Formula	Method	Remark	Calculated Tauc gap [eV]	Refractive index at 633 nm
melt-quenched amorphous Si₃₃.₄Zr₆.₉O₁₇.₉N₄₁.₈	r²SCAN with HSE06's shift	a learned potential made the glass	3.513	2.070